DFT results

the dysprosium nickel oxide DyNi₂O₆ (#162) was studied in PBEsol, where its volume of the conventional unit cell (Z = 1) equals 94.36 Å³ and its volume per atom equals 10.48 Å³.
the cadmium zinc phosphide CdZn₂P₂ (#164) was studied in r2SCAN, where its unit cell volume (5 atoms) equals 90.90 Å³.
the scandium selenide Sc₃Se (#62) was studied in r2SCAN, where its volume of the conventional unit cell equals 349.9 Å³, its number of formula units Z equals 4 and its volume per atom equals 21.87 Å³.
InGa3Al3As7 (R3m) was studied in PBEsol, where its volume of the conventional unit cell (hexagonal axes) equals 986.6 Å³ and its number of atoms in the cell equals 42.